HgGa4Sb4Te (R3m) by r²SCAN with spin–orbit coupling (remark: The undoped crystal's own electrons and holes change the coefficient by 10 μV/K or more up to 10¹⁸ per cm³ at 300 K, up to 10¹⁹ at 600 K and up to 10¹⁹ at 900 K, and the second set's often at heavier doping and lower temperature too. Those values, of which some even have their sign reversed, hang on the gap, and on giving electrons and holes the same relaxation time. r2SCAN can close a real gap. HSE06 gives these bands a gap of 0.34 eV) => intrinsic σ/τ along the a axis at 300 K 0.27 ×10¹⁸ per Ω m s, intrinsic σ/τ along the a axis at 600 K 0.86 ×10¹⁸ per Ω m s, intrinsic σ/τ along the a axis at 900 K 2.1 ×10¹⁸ per Ω m s, ratio of c-axis electrical conductivity to relaxation time at 600 K without doping 0.49 ×10¹⁸ per Ω m s